Crystal	Space group	Functional	Result
Cs₂Li₂CeS₄	No. 12	r²SCAN+rVV10	hole mass (at 4° from a) 0.94 m_e; hole mass (along b) 1.8 m_e; hole mass (at 4° from the normal to the ab plane) 2.1 m_e
Y₃ZrO₆	No. 148	r²SCAN	hole mass (in the ab plane) 1.4 m_e; hole mass (along c) 2.1 m_e
C₃H₇NNiO₇	No. 19	r²SCAN+U+rVV10	hole mass (along b) 13 m_e; hole mass (along a) 26 m_e; hole mass (along c) 27 m_e
Ba₃Y₂MoO₉	No. 164	r²SCAN	hole mass (in the ab plane) 1.6 m_e; hole mass (along c) 7.4 m_e
Na3Li3HgCl8	R-3m	r²SCAN	hole mass (in the ab plane) 2.1 m_e; hole mass (along c) 3.6 m_e
C12H11F3N6	P-1	r²SCAN+rVV10	hole mass (at 5° from a) 32 m_e
C₇H₁₃NO₂	No. 2	r²SCAN+rVV10	hole mass (along b) 4.5 m_e
Rb₂AgH₃	No. 69	r²SCAN+rVV10	hole mass (along a) 1.6 m_e; hole mass (along b) 2.1 m_e; hole mass (along c) 5.5 m_e
TlTiO(PO4)	Pnna	r²SCAN	hole mass (along a) 0.98 m_e; hole mass (along c) 1.2 m_e; hole mass (along b) 3.3 m_e
Rb₃KTc₂O₈	No. 164	r²SCAN	hole mass (in the ab plane) 4.7 m_e; hole mass (along c) 28 m_e
Hg₆Ge₂O₇	No. 12	r²SCAN	hole mass (along c) 0.58 m_e; hole mass (along b) 2.1 m_e; hole mass (normal to the bc plane) 7.7 m_e
CdC₁₂N₂H₁₀Br₂	No. 2	r²SCAN+rVV10	hole mass (at 2° from a) 0.73 m_e; hole mass (at 3° from [01−1]) 10 m_e; hole mass (at 7° from [011]) 40 m_e
SrZnOS	No. 36	r²SCAN	hole mass (along a) 0.97 m_e; hole mass (along b) 1.2 m_e; hole mass (along c) 2.8 m_e
perovskite ScVO₃	-	r²SCAN+U	hole mass (along c) 5.9 m_e; hole mass (along a) 10 m_e; hole mass (along b) 37 m_e
LaPmBr₅	No. 11	r²SCAN+rVV10	hole mass (along b) 5.5 m_e; hole mass (along [101]) 11 m_e
LaHAt₂	No. 194	r²SCAN+rVV10	hole mass (in the ab plane) 1.2 m_e; hole mass (along c) 2.4 m_e